DFT results

* intermetallic MoMn4Ga [F-43m]: DFT (r2SCAN) orbital-resolved DOS at EF for Mo 4d (eV⁻¹ per Mo atom) 1.27, orbital-resolved DOS at EF for Mn 3d (eV⁻¹ per Mn atom) 0.89, orbital-resolved DOS at EF for Ga 4s (eV⁻¹ per Ga atom) 0.028, orbital-resolved DOS at EF for Ga 4p (eV⁻¹ per Ga atom) 0.29
* intermetallic HfPdAu [Cmmm]: DFT (r2SCAN) orbital-resolved DOS at EF for Hf 5d (eV⁻¹ per Hf atom) 0.39, orbital-resolved DOS at EF for Pd 4d (eV⁻¹ per Pd atom) 0.076, orbital-resolved DOS at EF for Au 5d (eV⁻¹ per Au atom) 0.031
* intermetallic Zr4Ru3Pd [Pmmm]: DFT (r2SCAN) orbital-resolved DOS at EF for Zr 4d (eV⁻¹ per Zr atom) 0.66, orbital-resolved DOS at EF for Ru 4d (eV⁻¹ per Ru atom) 0.37, orbital-resolved DOS at EF for Pd 4d (eV⁻¹ per Pd atom) 0.56
* intermetallic CaPd12Bi3 [P4/mmm]: DFT (r2SCAN) orbital-resolved DOS at EF for Ca 3d (eV⁻¹ per Ca atom) 0.062, orbital-resolved DOS at EF for Pd 4d (eV⁻¹ per Pd atom) 0.22, orbital-resolved DOS at EF for Bi 6s (eV⁻¹ per Bi atom) 0.029, orbital-resolved DOS at EF for Bi 6p (eV⁻¹ per Bi atom) 0.46
* ordered CaIn4.5Ga0.5 [P4/mmm]: DFT (r2SCAN) orbital-resolved DOS at EF for Ca 3d (eV⁻¹ per Ca atom) 0.38, orbital-resolved DOS at EF for In 5s (eV⁻¹ per In atom) 0.098, orbital-resolved DOS at EF for In 5p (eV⁻¹ per In atom) 0.32, orbital-resolved DOS at EF for Ga 4s (eV⁻¹ per Ga atom) 0.17, orbital-resolved DOS at EF for Ga 4p (eV⁻¹ per Ga atom) 0.24
* Ag4OF [P2/m]: DFT (r2SCAN) orbital-resolved DOS at EF for Ag 4d (eV⁻¹ per Ag atom) 0.080, orbital-resolved DOS at EF for O 2p (eV⁻¹ per O atom) 0.60, orbital-resolved DOS at EF for F 2p (eV⁻¹ per F atom) 0.037
* intermetallic Sc2MgCo2 [Immm]: DFT (r2SCAN) orbital-resolved DOS at EF for Sc 3d (eV⁻¹ per Sc atom) 0.46, orbital-resolved DOS at EF for Co 3d (eV⁻¹ per Co atom) 0.41
* intermetallic YRhPtAu [Pmmm]: DFT (r2SCAN) orbital-resolved DOS at EF for Y 4d (eV⁻¹ per Y atom) 0.31, orbital-resolved DOS at EF for Rh 4d (eV⁻¹ per Rh atom) 1.09, orbital-resolved DOS at EF for Pt 5d (eV⁻¹ per Pt atom) 0.34, orbital-resolved DOS at EF for Au 5d (eV⁻¹ per Au atom) 0.17
* intermetallic Hf3Cu2Ga4 [C2/m]: DFT (r2SCAN) orbital-resolved DOS at EF for Hf 5d (eV⁻¹ per Hf atom) 0.72, orbital-resolved DOS at EF for Cu 3d (eV⁻¹ per Cu atom) 0.13, orbital-resolved DOS at EF for Ga 4s (eV⁻¹ per Ga atom) 0.009, orbital-resolved DOS at EF for Ga 4p (eV⁻¹ per Ga atom) 0.18
* intermetallic Y3Ir2 [P-3m1]: DFT (r2SCAN) orbital-resolved DOS at EF for Y 4d (eV⁻¹ per Y atom) 0.60, orbital-resolved DOS at EF for Ir 5d (eV⁻¹ per Ir atom) 0.13
* strontium palladium gold germanide SrPdAu2Ge [Imm2]: DFT (r2SCAN) orbital-resolved DOS at EF for Sr 4d (eV⁻¹ per Sr atom) 0.33, orbital-resolved DOS at EF for Pd 4d (eV⁻¹ per Pd atom) 0.30, orbital-resolved DOS at EF for Au 5d (eV⁻¹ per Au atom) 0.11, orbital-resolved DOS at EF for Ge 4s (eV⁻¹ per Ge atom) 0.057, orbital-resolved DOS at EF for Ge 4p (eV⁻¹ per Ge atom) 0.63
* intermetallic Y2PtAuGa4 [Amm2]: DFT (r2SCAN) orbital-resolved DOS at EF for Y 4d (eV⁻¹ per Y atom) 0.43, orbital-resolved DOS at EF for Pt 5d (eV⁻¹ per Pt atom) 0.13, orbital-resolved DOS at EF for Au 5d (eV⁻¹ per Au atom) 0.063, orbital-resolved DOS at EF for Ga 4s (eV⁻¹ per Ga atom) 0.018, orbital-resolved DOS at EF for Ga 4p (eV⁻¹ per Ga atom) 0.15
* ordered Cu3In0.5Al0.5 [Pmm2]: DFT (r2SCAN) orbital-resolved DOS at EF for Cu 3d (eV⁻¹ per Cu atom) 0.10, orbital-resolved DOS at EF for In 5s (eV⁻¹ per In atom) 0.10, orbital-resolved DOS at EF for In 5p (eV⁻¹ per In atom) 0.45, orbital-resolved DOS at EF for Al 3p (eV⁻¹ per Al atom) 0.47
* intermetallic Ta3Fe8Ga [P3m1]: DFT (r2SCAN) orbital-resolved DOS at EF for Ta 5d (eV⁻¹ per Ta atom) 0.69, orbital-resolved DOS at EF for Fe 3d (eV⁻¹ per Fe atom) 0.48, orbital-resolved DOS at EF for Ga 4s (eV⁻¹ per Ga atom) 0.017, orbital-resolved DOS at EF for Ga 4p (eV⁻¹ per Ga atom) 0.24
* intermetallic YFe [Pnma]: DFT (r2SCAN) orbital-resolved DOS at EF for Y 4d (eV⁻¹ per Y atom) 0.57, orbital-resolved DOS at EF for Fe 3d (eV⁻¹ per Fe atom) 0.73
* yttrium silver carbide Y2AgC [R-3m]: DFT (r2SCAN) orbital-resolved DOS at EF for Y 4d (eV⁻¹ per Y atom) 0.62, orbital-resolved DOS at EF for Ag 4d (eV⁻¹ per Ag atom) 0.036, orbital-resolved DOS at EF for C 2p (eV⁻¹ per C atom) 0.12
* intermetallic ScGaAl2 [P4/mmm]: DFT (r2SCAN) orbital-resolved DOS at EF for Sc 3d (eV⁻¹ per Sc atom) 0.52, orbital-resolved DOS at EF for Ga 4s (eV⁻¹ per Ga atom) 0.037, orbital-resolved DOS at EF for Ga 4p (eV⁻¹ per Ga atom) 0.17, orbital-resolved DOS at EF for Al 3p (eV⁻¹ per Al atom) 0.17
* intermetallic ZrTiCo [P21/m]: DFT (r2SCAN) orbital-resolved DOS at EF for Zr 4d (eV⁻¹ per Zr atom) 0.83, orbital-resolved DOS at EF for Ti 3d (eV⁻¹ per Ti atom) 0.91, orbital-resolved DOS at EF for Co 3d (eV⁻¹ per Co atom) 0.43
* Sr6Bi2PSe [P21/c]: r2SCAN+rVV10 orbital-resolved DOS at EF for Sr 4d (eV⁻¹ per Sr atom) 0.31, orbital-resolved DOS at EF for Bi 6s (eV⁻¹ per Bi atom) 0.013, orbital-resolved DOS at EF for Bi 6p (eV⁻¹ per Bi atom) 0.088, orbital-resolved DOS at EF for P 3p (eV⁻¹ per P atom) 0.031, orbital-resolved DOS at EF for Se 4p (eV⁻¹ per Se atom) 0.019
* intermetallic Mg5Rh6In [Immm]: DFT (r2SCAN) orbital-resolved DOS at EF for Rh 4d (eV⁻¹ per Rh atom) 0.54, orbital-resolved DOS at EF for In 5s (eV⁻¹ per In atom) 0.075, orbital-resolved DOS at EF for In 5p (eV⁻¹ per In atom) 0.38
* barium copper gallium silicide BaCuGa2Si [Imm2]: DFT (r2SCAN) orbital-resolved DOS at EF for Ba 5d (eV⁻¹ per Ba atom) 0.32, orbital-resolved DOS at EF for Cu 3d (eV⁻¹ per Cu atom) 0.11, orbital-resolved DOS at EF for Ga 4s (eV⁻¹ per Ga atom) 0.031, orbital-resolved DOS at EF for Ga 4p (eV⁻¹ per Ga atom) 0.27, orbital-resolved DOS at EF for Si 3p (eV⁻¹ per Si atom) 0.26
* praseodymium palladium germanide PrPd2Ge [Pnma]: DFT (r2SCAN) orbital-resolved DOS at EF for Pr 5d (eV⁻¹ per Pr atom) 0.55, orbital-resolved DOS at EF for Pd 4d (eV⁻¹ per Pd atom) 0.19, orbital-resolved DOS at EF for Ge 4s (eV⁻¹ per Ge atom) 0.019, orbital-resolved DOS at EF for Ge 4p (eV⁻¹ per Ge atom) 0.43
* intermetallic GdThAu2 [Pmn21]: DFT (r2SCAN) orbital-resolved DOS at EF for Gd 5d (eV⁻¹ per Gd atom) 0.94, orbital-resolved DOS at EF for Gd 4f (eV⁻¹ per Gd atom) 0.055, orbital-resolved DOS at EF for Th 6d (eV⁻¹ per Th atom) 1.13, orbital-resolved DOS at EF for Th 5f (eV⁻¹ per Th atom) 0.36, orbital-resolved DOS at EF for Au 5d (eV⁻¹ per Au atom) 0.073
* intermetallic YMgZr2Ir4 [R-3m]: DFT (r2SCAN) orbital-resolved DOS at EF for Y 4d (eV⁻¹ per Y atom) 0.15, orbital-resolved DOS at EF for Zr 4d (eV⁻¹ per Zr atom) 0.31, orbital-resolved DOS at EF for Ir 5d (eV⁻¹ per Ir atom) 0.44